DFT results

compound; symmetry; theory; result
MnPt2Cu5; Pbam; r2SCAN; magnitude of the Mn spin magnetic moment with spin-orbit coupling 3.96 μ_B
Sr2NbWO6; Fm-3m; r2SCAN+U; magnitude of the W spin magnetic moment with spin-orbit coupling 1.22 μ_B
K3Np(PO4)2; P21/m; r2SCAN+U; "magnitude of the Np spin magnetic moment with spin-orbit coupling 3.36 μ_B; net spin moment with SOC 3.89 μB per formula unit"
CoIn2TeO8; Cmmm; r2SCAN+U; magnitude of the Co spin magnetic moment with spin-orbit coupling 2.44 μ_B